Ca4Ga3Al (Pmm2) by r²SCAN -> spectral reflectance R(λ) at 450 nm 52 %, spectral reflectance R(λ) at 550 nm 53 %, spectral reflectance R(λ) at 633 nm 62 %, spectral reflectance R(λ) at 650 nm 63 %
Zr2PtZn (Amm2) by r²SCAN -> spectral reflectance R(λ) at 450 nm 47 %, spectral reflectance R(λ) at 550 nm 55 %, spectral reflectance R(λ) at 633 nm 59 %, spectral reflectance R(λ) at 650 nm 59 %